Simulation summary

Calculations on HgS (P6₃mc) with Stillinger-Weber (force field) yield a cell volume V (Z = 4) of 201.0 Å³. With r²SCAN+rVV10, we obtain for Cd2ZnSe3 (Imm2) a cell volume V of 314.9 Å³ and a number of formula units Z of 2. With r²SCAN, we obtain for RuWO₄ (Cmmm) a cell volume V of 131.1 Å³ and a number of atoms in the cell of 12. With GGA-PBEsol, we obtain for K₂TaNbO₆ (Fm-3m) a cell volume V of 506.4 Å³ and a number of atoms in the cell of 40. Calculations on In₂CrWO₆ (R-3) with r²SCAN yield a cell volume V (hexagonal axes) of 358.2 Å³, a number of atoms in the cell of 30 and a volume per atom of 11.94 Å³. Calculations on Na₂Be₄(B₂O₅)(BO₃)₂ (P1) with HSE06+D3 yield a cell volume V (Z = 8) of 1571 Å³ and a volume per atom of 9.350 Å³. Calculations on In₂S₅ (C2/m) with r²SCAN+rVV10 yield a cell volume V (Z = 2) of 330.0 Å³. With GGA-PBEsol, we obtain for delta-TaN a cell volume V of 84.01 Å³, a number of atoms in the cell of 8 and a volume per atom of 10.50 Å³. Calculations on SbPbS₂ (P6₃/mmc) with GGA-PBEsol yield a cell volume V of 210.6 Å³ and a number of atoms in the cell of 8. With GGA-PBE, we obtain for TaVO₅ (I4mm) a cell volume V (14 atoms) of 240.5 Å³. Calculations on InSbO₂ (R-3m) with MS0 yield a cell volume V (hexagonal axes, Z = 3) of 192.6 Å³. Calculations on Zr₂PtNi₃In₂ (P-4m2) with GGA-PBEsol yield a cell volume V (8 atoms) of 126.8 Å³. With rigid-ion Morse (force field), we obtain for CaO (P6₃/mmc) a cell volume V of 67.04 Å³, a number of formula units Z of 2 and a volume per atom of 16.76 Å³. Calculations on YAgTeSe (Cmm2) with r²SCAN+rVV10 yield a cell volume V of 425.4 Å³ and a number of atoms in the cell of 16. Calculations on Zr4CoAg (P4/mmm) with EAM (force field) yield a cell volume V of 119.2 Å³ and a number of atoms in the cell of 6. Calculations on GaGe3C3N (Pm) with r²SCAN yield a cell volume V (Z = 1) of 94.30 Å³. Calculations on ScPd₅Be₂ (I4/mmm) with GGA-PBEsol yield a cell volume V (Z = 2) of 210.6 Å³. Calculations on Mg2SnP2 (P-4m2) with MACE-MPA-0 (machine-learned potential) yield a cell volume V of 106.4 Å³ and a number of atoms in the cell of 5. With MACE-MPA-0 (machine-learned potential), we obtain for In₂GaSb₃ (P3m1) a cell volume V (Z = 1) of 204.1 Å³. Calculations on HfMo₂ (Fd-3m) with r²SCAN yield a cell volume V of 430.2 Å³, a number of atoms in the cell of 24 and a volume per atom of 17.93 Å³. Calculations on In₄HfGeSi₂O₁₄ (Cm) with MACE-MPA-0 (machine-learned potential) yield a cell volume V (Z = 2) of 592.1 Å³. With revTPSS, we obtain for La₄Sb₂Te (I4/mmm) a cell volume V (Z = 4) of 935.5 Å³. With r²SCAN, we obtain for MgPb₂Sn₂Se₅ (Imm2) a cell volume V (20 atoms) of 540.2 Å³. With HSE, we obtain for BaNd₂NiO₅ (Immm) a cell volume V of 265.5 Å³ and a number of atoms in the cell of 18. With r²SCAN+SOC, we obtain for BaSi (Pnma) a cell volume V (Z = 4) of 250.2 Å³. Calculations on LiAu (R-3m) with GGA-PBE yield a cell volume V (hexagonal axes, 6 atoms) of 96.05 Å³. With r²SCAN, we obtain for Ca2OCl2 (Ibam) a cell volume V (20 atoms) of 427.0 Å³ and a volume per atom of 21.35 Å³. With GGA-PBEsol, we obtain for IrGa2 (C2/m) a cell volume V (12 atoms) of 183.6 Å³. Calculations on Mg₄Ag₂In₅ (P2/m) with r²SCAN yield a cell volume V (11 atoms) of 240.2 Å³. Calculations on Y₃ScSi₆N₈O₆ (Cm) with GGA-PBEsol yield a cell volume V (Z = 2) of 551.1 Å³. With r²SCAN, we obtain for Ca₃Pt₂P₃ (Cmcm) a cell volume V of 648.6 Å³ and a number of atoms in the cell of 32. Calculations on CdZnSeTe (R3m) with WC yield a cell volume V (hexagonal axes) of 345.0 Å³, a number of formula units Z of 3 and a volume per atom of 28.75 Å³.